First-principles data

[optB86b-vdW] RuOsTe2S2 in Pc: conventional cell volume = 222.7 Å³, number of atoms in the cell = 12, volume per atom = 18.56 Å³